DFT results

HSE06 gives Cu$_{Zn}^{0}$ (13-fold site) in rhombohedral Au$_2$CuZn$_4$ (R-3m, rhombohedral) (28-atom simulation cell) (remark: doubtful) a DOS near E$_F$ (about ±0.4 eV) of 0.202 states/eV per atom.
r²SCAN predicts that Y3PdAg2In3 (P-62m) has an electron occupation of the 5s subshell per indium atom of 1.2, an E$_F$-referenced center of mass of the occupied In 5s partial DOS of -5.83 eV, an electron occupation of the 5p subshell per indium atom of 2.4 and an E$_F$-referenced center of mass of the occupied In 5p partial DOS of -2.31 eV.
r²SCAN predicts that tetragonal HfTaCu$_2$Si$_4$ (P4mm, tetragonal) has a (ρλ)_max (worst transport axis) of 104 ×10⁻¹⁶ Ω m².
HSE06 gives orthorhombic La$_2$AgAlS$_5$ (Cmc2$_1$, orthorhombic) a calculated electronic band gap of 2.19 eV.
r2SCAN shifted to the HSE06 gap gives HfSnO4 (Cmmm) a static refractive index n(0) of 1.97, an ε$_{inf}$ of 3.87, a n at 589 nm of 2.00, a zero-frequency electronic birefringence Δn(0) of 0.105, a birefringence at 589 nm of 0.107 and an Abbe coefficient of 43.
SevenNet-l3i5 (machine-learned potential) gives tetragonal KAg$_2$PSe$_4$ (I-42m, tetragonal) a lowest optical phonon frequency at Γ (imaginary shown as negative) of 18.65 cm^-1.
r²SCAN gives orthorhombic La$_2$Ag$_4$Zn$_5$ (Fmmm, orthorhombic) a spectral extent of optical hyperbolicity of 0.00 eV and an average imaginary part of the interband relative permittivity (800–2500 nm) of 40.
r²SCAN gives monoclinic Ta$_3$MoN$_4$(110) surface (P2/m, monoclinic) (12.5 Å thick) a DOS near E$_F$ (about ±0.2 eV) of 0.378 states/eV per atom.
r2SCAN+U gives orthorhombic FeAl$_2$TeO$_8$ (Cmmm, orthorhombic) (300 K) a frequency at which the normalised accumulated lattice thermal conductivity reaches 50% of 117 cm^-1 and a frequency at which the normalised accumulated lattice thermal conductivity reaches 90% of 335 cm^-1.
r2SCAN+rVV10 gives La3AsS6 (Cmc21) a C$_{11}$ of 93.4 GPa, a C$_{12}$ of 36.3 GPa, a C$_{13}$ of 27.2 GPa, a C$_{22}$ of 85.3 GPa, a C$_{23}$ of 27.2 GPa and a C$_{33}$ of 67.8 GPa.
MS2 predicts that tetragonal Pb$_2$RuTaO$_6$ (P4/mmm, tetragonal) has an atomic volume of 12.9 Å³ per atom.
r²SCAN gives monoclinic Na$_5$OsO$_6$ (C2/m, monoclinic) a root-mean-square displacement of Na along one axis at 298 K of 0.117 Å, a root-mean-square displacement of Os along one axis at 298 K of 0.064 Å and a root-mean-square displacement of O along one axis at 298 K of 0.084 Å.